{"compound": "BaIr", "space_group": "R-3m", "method": "r2SCAN meta-GGA", "unit cell volume (hexagonal axes) [Å³]": 444.3, "number of formula units Z": 6}